Computed values

r2SCAN run on potassium zinc nitride (KZnN) (No. 194) finished: volume of the conventional unit cell = 98.46 Å³, number of atoms in the cell = 6